With HSE06 + spin-orbit coupling, we obtain for MgHg3Te4 in I-42m a S<sub>a</sub> (undoped, 300 K) of -697 uV/K, a S<sub>a</sub> (undoped, 600 K) of -337 uV/K, a S<sub>a</sub> (undoped, 900 K) of -220 uV/K, a thermopower S (undoped, c direction, 300 K) of -688 uV/K, a thermopower S (undoped, c direction, 600 K) of -331 uV/K and a thermopower S (undoped, c direction, 900 K) of -215 uV/K.

With HSE06 + spin-orbit coupling, we obtain for HfGa<sub>2</sub> in I4<sub>1</sub>/amd, no. 141 an undoped Seebeck coefficient at 600 K of 7 uV/K and an undoped Seebeck coefficient at 900 K of 12 uV/K.

Calculations on BaSr<sub>2</sub>CaSb<sub>2</sub>O in I4mm, no. 107 with HSE06 + spin-orbit coupling yield a S<sub>a</sub> (undoped, 600 K) of -149 uV/K, a S<sub>a</sub> (undoped, 900 K) of -152 uV/K, a thermopower S (undoped, c direction, 600 K) of -1088 uV/K and a thermopower S (undoped, c direction, 900 K) of -692 uV/K.

Calculations on ordered Hg<sub>0.5</sub>Cd<sub>0.5</sub>Te<sub>0.5</sub>S<sub>0.5</sub> in R3m, no. 160 with HSE06 + spin-orbit coupling yield an undoped Seebeck coefficient at 900 K of -26 uV/K.

With r²SCAN + spin-orbit coupling, we obtain for BaSr3Ge2 in Pmc21 (remark: The undoped crystal's own electrons and holes change the coefficient by 10 μV/K or more up to 10¹⁸ per cm³ at 600 K and up to 10¹⁹ at 900 K, and the second set's often at heavier doping and lower temperature too. Those values, of which some even have their sign reversed, hang on the gap, and on giving electrons and holes the same relaxation time. r2SCAN usually makes a gap too narrow. HSE06 gives these bands a gap of 0.54 eV) a S<sub>a</sub> (undoped, 300 K) of -22 uV/K, a S<sub>a</sub> (undoped, 600 K) of -72 uV/K, a S<sub>a</sub> (undoped, 900 K) of -124 uV/K, an intrinsic Seebeck coefficient along the b axis at room temperature of -402 uV/K, an intrinsic Seebeck coefficient along the b axis at 600 K of -275 uV/K and an intrinsic Seebeck coefficient along the b axis at 900 K of -223 uV/K.

With r²SCAN + spin-orbit coupling, we obtain for Sn3S4 in C2/m (remark: The undoped crystal's own electrons and holes change the coefficient by 10 μV/K or more up to 10¹⁸ per cm³ at 600 K and up to 10¹⁹ at 900 K, and the second set's often at heavier doping and lower temperature too. Those values, of which some even have their sign reversed, hang on the gap, and on giving electrons and holes the same relaxation time. r2SCAN usually makes a gap too narrow. HSE06 gives these bands a gap of 0.73 eV) an intrinsic Seebeck coefficient along the least conductive principal axis at room temperature of -60 uV/K, an intrinsic Seebeck coefficient along the least conductive principal axis at 600 K of -175 uV/K and an intrinsic Seebeck coefficient along the least conductive principal axis at 900 K of -217 uV/K.

With r²SCAN + spin-orbit coupling, we obtain for Na<sub>2</sub>AuAs in Cmcm, no. 63 (remark: The undoped crystal's own electrons and holes change the coefficient by 10 μV/K or more up to 10¹⁹ per cm³ at 600 K and up to 10¹⁹ at 900 K, and the second set's often at heavier doping and lower temperature too. Those values, of which some even have their sign reversed, hang on the gap, and on giving electrons and holes the same relaxation time. r2SCAN usually makes a gap too narrow. HSE06 gives these bands a gap of 0.69 eV) an undoped Seebeck coefficient at room temperature of -118 uV/K, an undoped Seebeck coefficient at 600 K of -102 uV/K and an undoped Seebeck coefficient at 900 K of -103 uV/K.

With r²SCAN + spin-orbit coupling, we obtain for MgP<sub>2</sub> in Cmce, no. 64 (remark: The undoped crystal's own electrons and holes change the coefficient by 10 μV/K or more up to 10¹⁸ per cm³ at 900 K, and the second set's often at heavier doping and lower temperature too. Those values hang on the gap, and on giving electrons and holes the same relaxation time. r2SCAN usually makes a gap too narrow. HSE06 gives these bands a gap of 1.30 eV) a S<sub>a</sub> (undoped, 600 K) of -386 uV/K, a S<sub>a</sub> (undoped, 900 K) of -282 uV/K, an intrinsic Seebeck coefficient along the b axis at 600 K of -377 uV/K, an intrinsic Seebeck coefficient along the b axis at 900 K of -285 uV/K, a thermopower S (undoped, c direction, 600 K) of -538 uV/K and a thermopower S (undoped, c direction, 900 K) of -355 uV/K.

Calculations on RbAuBr<sub>4</sub> in P2<sub>1</sub>/c, no. 14 with r²SCAN + spin-orbit coupling (remark: The undoped crystal's own electrons and holes change the coefficient by 10 μV/K or more up to 10¹⁸ per cm³ at 900 K, and the second set's often at heavier doping and lower temperature too. Those values hang on the gap, and on giving electrons and holes the same relaxation time. r2SCAN usually makes a gap too narrow; The holes are so heavy that they may hop rather than move in bands, which the calculation assumes) yield an undoped Seebeck coefficient at 900 K of -136 uV/K.

With r²SCAN + spin-orbit coupling, we obtain for ordered Mg<sub>0.25</sub>Hg<sub>0.25</sub>Cd<sub>0.5</sub>S in I-42m, no. 121 a S<sub>a</sub> (undoped, 900 K) of -605 uV/K and a thermopower S (undoped, c direction, 900 K) of -580 uV/K.

Calculations on BaAgScS<sub>3</sub> in P2<sub>1</sub>/m, no. 11 with HSE06 + spin-orbit coupling yield an undoped Seebeck coefficient along the best-conducting direction at 900 K of -111 uV/K, an undoped Seebeck coefficient along the second-best conducting direction at 900 K of -824 uV/K and an intrinsic Seebeck coefficient along the least conductive principal axis at 900 K of -47 uV/K.

With r²SCAN + spin-orbit coupling, we obtain for Ba<sub>2</sub>Ca<sub>2</sub>Sb<sub>2</sub>O in I4/mmm, no. 139 (remark: The undoped crystal's own electrons and holes change the coefficient by 10 μV/K or more up to 10¹⁸ per cm³ at 600 K and up to 10¹⁹ at 900 K, and the second set's often at heavier doping and lower temperature too. Those values hang on the gap, and on giving electrons and holes the same relaxation time. r2SCAN usually makes a gap too narrow. HSE06 gives these bands a gap of 0.72 eV) an undoped Seebeck coefficient at room temperature of -51 uV/K, an undoped Seebeck coefficient at 600 K of -41 uV/K and an undoped Seebeck coefficient at 900 K of -45 uV/K.

Calculations on Sr<sub>2</sub>ZnP<sub>2</sub> in Cmc2<sub>1</sub>, no. 36 with HSE06 + spin-orbit coupling yield an undoped Seebeck coefficient at 900 K of -262 uV/K.

With HSE06 + spin-orbit coupling, we obtain for ordered WSe<sub>0.5</sub>S<sub>1.5</sub> in Pm, no. 6 an undoped Seebeck coefficient along the best-conducting direction at 900 K of -117 uV/K, an undoped Seebeck coefficient along the second-best conducting direction at 900 K of -100 uV/K and an intrinsic Seebeck coefficient along the least conductive principal axis at 900 K of 14 uV/K.

With r²SCAN + spin-orbit coupling, we obtain for Ca<sub>2</sub>Zn<sub>2</sub>P<sub>3</sub> in C2/m, no. 12 (remark: The undoped crystal's own electrons and holes change the coefficient by 10 μV/K or more up to 10¹⁸ per cm³ at 600 K and up to 10¹⁹ at 900 K, and the second set's often at heavier doping and lower temperature too. Those values hang on the gap, and on giving electrons and holes the same relaxation time. r2SCAN usually makes a gap too narrow. HSE06 gives these bands a gap of 0.98 eV) an undoped Seebeck coefficient at room temperature of 62 uV/K, an undoped Seebeck coefficient at 600 K of 22 uV/K and an undoped Seebeck coefficient at 900 K of 21 uV/K.

Calculations on ErAlGe in Cmcm with r²SCAN + spin-orbit coupling (remark: The undoped crystal's own electrons and holes change the coefficient by 10 μV/K or more up to 10²¹ per cm³ at 300 K, up to 10²¹ at 600 K and up to 10²¹ at 900 K, and the second set's often at heavier doping and lower temperature too. Those values hang on the overlap, and on giving electrons and holes the same relaxation time. r2SCAN can close a real gap) yield an undoped Seebeck coefficient at room temperature of 7 uV/K, an undoped Seebeck coefficient at 600 K of 11 uV/K and an undoped Seebeck coefficient at 900 K of 14 uV/K.